DFT results

formula	symmetry	functional	result
Y2VIr3	R-3m	PBEsol+DMFT	Sommerfeld constant 10.140 mJ/(mol K²)
PbSi7	R3	PET-OMAD-S (machine-learned potential)	min. optical phonon freq. at Γ (imag. as negative) 66.44 cm-1; average linear thermal expansion coefficient at room temperature 6.155 ppm/°C; Grüneisen γ(300 K) 0.664; constant-pressure heat capacity at room temperature 172.48 J/(mol K); S_298.15 214.56 J/(mol K)
C15 ZrZn2	-	r2SCAN	phonon entropy at 50 K 7.8 J/(mol K); phonon entropy at 100 K 33.3 J/(mol K); phonon entropy at 200 K 75.3 J/(mol K); phonon entropy at 298 K 103.2 J/(mol K); phonon entropy at 600 K 154.2 J/(mol K); phonon entropy at 1000 K 192.0 J/(mol K)
LaCr2Al20	Fd-3m	r2SCAN	distance to the convex hull 4 meV atom⁻¹; cohesive energy Ec 3.75 eV atom⁻¹; total DOS at the Fermi energy 0.44 per eV per atom; band-structure Sommerfeld coefficient γ_band 23.7 mJ/(mol K²); D_calc 3.45 g cm⁻³